DFT results

With DFT (r2SCAN), we obtain for Ba3Ta2N5F2 (space group I4/mmm) a Re(ε) at 633 nm of 7.5 and a dielectric loss factor ε″ at 633 nm wavelength of 1.4.